DFT results

Task: estimate the HISS result for tetragonal Ca2IrGaN (#123).
Answer: density of electronic states g(E) within roughly 0.4 eV on either side of the Fermi level 0.364 states/eV per atom and highest zone-center phonon frequency of the computed cell 821.8 cm^-1

Q: What does HSE06 give for La replacing Ca in tetragonal BaCaCuBiO5 (#99) (on 1 of 4 sublattice sites) (remark: doubtful: the cells may be in different spin or electronic states, so their differences needn't come from the stated change)?
A: The density of electronic states g(E) within roughly 0.4 eV on either side of the Fermi level is 0.049 states/eV per atom and the electron spin polarization in an energy window around EF is 63.10 %.

Q: What does HSE06 give for P replacing Sb in monoclinic BaAuSbSe3 (#11) (on 1 of 4 sublattice sites)?
A: The density of electronic states g(E) within roughly 0.4 eV on either side of the Fermi level is 0.084 states/eV per atom.

Q: What does HISS give for rhombohedral RuCo2Ni2Si10 (#160) (-3.6% equibiaxial strain in (0001))?
A: The density of electronic states g(E) within roughly 0.4 eV on either side of the Fermi level is 0.184 states/eV per atom.

Q: What does PBEsol give for Nb replacing Cr in tetragonal CrNi6Sn (#123) (on 1 of 4 sublattice sites)?
A: The density of electronic states g(E) within roughly 0.4 eV on either side of the Fermi level is 0.888 states/eV per atom, the electron spin polarization in an energy window around EF is 36.61 %, the total magnetization of the cell is 6.175 Bohr magnetons and the largest local spin magnetic moment μ_spin is 1.839 Bohr magnetons.

Q: What does r2SCAN give for neutral interstitial C in hexagonal Cu6ZnAl (#187) (24-atom supercell)?
A: The density of electronic states g(E) within roughly 0.4 eV on either side of the Fermi level is 0.267 states/eV per atom.

Q: What does HISS give for rhombohedral Pt4Cu3 (#146)?
A: The density of electronic states g(E) within roughly 0.4 eV on either side of the Fermi level is 0.437 states/eV per atom.

Q: What does PBEsol give for monoclinic W5Mo7 (#10) (+1% equibiaxial strain in (001)) (remark: doubtful)?
A: The density of electronic states g(E) within roughly 0.4 eV on either side of the Fermi level is 0.560 states/eV per atom.

Task: estimate the HSE06 result for tetragonal Ti2CrZn (#123).
Answer: density of electronic states g(E) within roughly 0.4 eV on either side of the Fermi level 0.628 states/eV per atom

Q: What does PBEsol give for tetragonal YIr4B4 (#86)?
A: The density of electronic states g(E) within roughly 0.4 eV on either side of the Fermi level is 0.306 states/eV per atom.

Q: What does LDA give for Ni4In3Sn3 (P2/c)?
A: The density of electronic states g(E) within roughly 0.4 eV on either side of the Fermi level is 0.422 states/eV per atom.

Q: What does mBEEF give for neutral interstitial He in tetragonal Ti4Al5 (#139) (27-atom supercell)?
A: The density of electronic states g(E) within roughly 0.4 eV on either side of the Fermi level is 0.635 states/eV per atom.